First-principles data

- MgTaRh$_2$ in I4/mmm, no. 139: PBEsol C13 180.8 GPa, C33 269.3 GPa, C44 100.7 GPa, Drude plasma energy ħω_p averaged over directions 4.372 eV, in-plane Drude plasma frequency 1.959 eV, Drude plasma energy ħω_p along the c axis 7.048 eV